Calculations on Sr2CoWO6 (space group Fm-3m) (+1.6% biaxial strain in the (001) plane, other dimensions held) with DFT-PBEsol yield a mean nearest-neighbour (NN) spacing of 2.113 angstrom, a min. Sr–1NN distance of 2.803 angstrom and a longest Sr–neighbour distance in the first coordination sphere of 2.824 angstrom.
With DFT-r2SCAN, we obtain for TaNb3AsBi3 (space group Pmm2) (+2.4% uniaxial strain along [010], other dimensions held) a mean nearest-neighbour (NN) spacing of 2.803 angstrom, a min. Ta–1NN distance of 2.865 angstrom and a longest Ta–neighbour distance in the first coordination sphere of 2.874 angstrom.
Calculations on Hf2Ni2GaBi (space group P-4m2) (on the lattice of Hf2Pt2GaBi) with DFT-r2SCAN yield a mean nearest-neighbour (NN) spacing of 2.724 angstrom and a mean bond length between the Ni site and its 8 nearest neighbours of 2.731 angstrom.
Calculations on the (110) Hf5CoZn4 surface (space group P4/mmm) (4.6 Å film) with DFT-r2SCAN yield a mean nearest-neighbour (NN) spacing of 2.676 angstrom, a film thickness measured between the outermost atomic centers of 2.611 angstrom and a minimum interatomic distance of 2.437 angstrom.
With DFT-PBEsol, we obtain for ZrRh2Sn (space group Fm-3m) (on the lattice of ZrCo2Sn) a mean nearest-neighbour (NN) spacing of 2.686 angstrom and a mean bond length between the Rh site and its 8 nearest neighbours of 2.686 angstrom.
With DFT-r2SCAN, we obtain for Cd2SnO4 (space group Imma) (on the lattice of Mg2SnO4) a mean nearest-neighbour (NN) spacing of 2.010 angstrom and an average first-shell bond length around the Cd site of 2.104 angstrom.
With DFT-HSE06, we obtain for the (010) SrAu2SiSe4 surface (space group I222) (15.4 Å film) a mean nearest-neighbour (NN) spacing of 2.436 angstrom, a film thickness measured between the outermost atomic centers of 14.71 angstrom and a minimum interatomic distance of 2.288 angstrom.
With HSE06+D3, we obtain for an isolated sheet of ordered MoS1.5Te0.5 (space group P2/m) (2 layers) a mean nearest-neighbour (NN) spacing of 2.431 angstrom, a z_max − z_min of the atomic positions of 10.01 angstrom and an average interlayer spacing of 6.307 angstrom.